DFT results

At the r2SCAN meta-GGA level, KBS₄O₁₄ (space group Cc) shows a rigidity modulus of 6.9 GPa, an elastic modulus of 17.4 GPa, a lateral contraction ratio ν of 0.27, a calculated density of 2.29 g/cm^3, a B of 12.2 GPa and a universal elastic anisotropy (AU) of 0.39.
According to r2SCAN meta-GGA, WFe2 (space group P63/mmc) has a rigidity modulus of 120 GPa, an elastic modulus of 306 GPa, a lateral contraction ratio ν of 0.28, a calculated density of 12.7 g/cm^3, a B of 229 GPa and a universal elastic anisotropy (AU) of 0.04.